Computed values

DFT (PBEsol) predicts that TlInCuCl2Br2 [Cmcm] has a cell volume (Z = 4) of 706.6 Å³ and a volume per atom of 25.24 Å³.